1. Zn4P6N12S [I-43m, cubic], self-localized hole: DFT (r2SCAN) trapping energy E_trap 0.22 eV, level position above the VBM 0.62 eV, distortion energy E_dist 0.40 eV
2. ErZrSb(101) surface [I4/mmm, tetragonal], outermost layer Sb, subsurface Zr: DFT (r2SCAN) work function 4.26 eV